Q: What does HSE give for the (10-10) surface of h-MgO (space group P63/mmc) (18.3 Å film)?
A: The calculated lowest direct band-gap energy E_dir is 4.541 eV.
Experiment gives bulk MgO (Fm-3m) a band gap of 7.8 eV (direct).

Task: estimate the GGA-PBE result for rhombohedral Zr2TiMo3 (space group No. 166).
Answer: density 7.80 g/cm³, signed distance to the hull of all other phases (positive above) -41 meV per atom, cohesive energy E_c 6.24 eV atom⁻¹ and DOS at E_F 0.79 per eV per atom

Task: estimate the r2SCAN, for the best-conducting or the mean polarisation result for trigonal KZr2CO2 (space group No. 164) (wavelength: 633, thickness: 10).
Answer: first plasmon energy E_p (best-conducting or mean polarisation) 1.82 eV and interband onset energy (interband ε₂ = 1, best-conducting or average polarisation) 2.27 eV

Q: What does rev-vdW-DF2 give for rhombohedral Bi3SbTe6 (space group No. 160) (-0.5% equibiaxial strain in (0001))?
A: The atomic volume is 34.0 Å³ per atom.

Task: estimate the PET-OMat-S (machine-learned potential) result for orthorhombic WTa3O8 (space group No. 47).
Answer: lowest zone-centre optic mode frequency (negative when imaginary) 45.26 cm⁻¹

Task: estimate the optB86b-vdW result for trigonal Zr2PCl2 (space group No. 164).
Answer: density 4.41 g/cm³, signed distance to the hull of all other phases (positive above) 16 meV per atom and DOS at E_F 0.26 per eV per atom

Task: estimate the r2SCAN+rVV10 result for orthorhombic RbFeBeAs2 (space group No. 66).
Answer: largest site-resolved magnetic moment 3.00 μ_B, magnetic polarization J 0.00 T and FM stabilisation energy against the most favourable competing order -339 meV per magnetic atom

Q: What does r2SCAN+rVV10 give for monoclinic AuBr2Cl (space group No. 12)?
A: The density is 5.40 g/cm³, the signed distance to the hull of all other phases (positive above) is 39 meV per atom and the cohesive energy E_c is 2.25 eV atom⁻¹.